Simulation summary

formula; symmetry; functional; remark; energy of mixing from Sr2CaSbBr3 and Sr2CaSbCl3 in the P4/mmm structure [meV/atom]
tetragonal Sr₂CaSbBr₂Cl; P4/mmm; DFT (r2SCAN); doubtful: the cell and its end members may not have kept one structure; 1.646